monoclinic AsSeI (P2_1/c), valence-band holes
functional: HSE06 with spin–orbit coupling
thermopower S with 1e+18 carriers/cm³ at 600 K: 721 μV K⁻¹
thermopower S with 1e+19 carriers/cm³ at 600 K: 523 μV K⁻¹
thermopower S with 1e+20 carriers/cm³ at 600 K: 324 μV K⁻¹
thermopower S with 1e+21 carriers/cm³ at 600 K: 122 μV K⁻¹

orthorhombic AgNi2CoF8 (Cmmm), T = 300 K
functional: r2SCAN+U
median mean free path of heat-carrying phonons: 7.8 nm
median heat-carrier speed: 2.5 km s⁻¹
median lifetime of heat-carrying phonons: 3.4 ps

monoclinic ordered AgAlTe1.5S0.5 (C2), T = 300 K
functional: r2SCAN+rVV10
lattice thermal conductivity along the a axis within a single 100 nm grain: 0.70 W/m-K
intragrain lattice thermal conductivity along b for a grain size of 100 nm: 0.71 W/m-K
single-grain lattice thermal conductivity κ_l (c axis, 100 nm grain): 0.66 W/m-K

CeCrGe3 (P63/mmc)
functional: r2SCAN
ε_2^inter(3 eV): 20
ε_2^inter(5 eV): 11

tetragonal CrIr4Ga3 (P4/mmm), recoil-free γ-ray resonance absorption by iridium-193
functional: r2SCAN
iridium isomer shift referenced to metallic iridium: -0.86 mm/s

tetragonal Ta5VRh2 (P-4m2)
functional: r2SCAN
ε_2^inter(3 eV): 16
ε_2^inter(5 eV): 11

cubic Sr2FeTaO6 (Fm-3m)
functional: r2SCAN+U
electron DOS effective mass: 5.2 m_0
effective density of states in the conduction band at 300 K: 3e+20 cm^-3
gap to the next-higher conduction band in the same spin channel: 0.00 eV
valence-band hole effective mass: 1.1 m_0
effective hole mass for density of states calculations: 2.9 m_0
VB effective density of states at 300 K: 1.2e+20 cm^-3

MgScInSiO6 (R3)
functional: HSE06+BSE
refractive index at 589 nm including excitonic effects: 2.033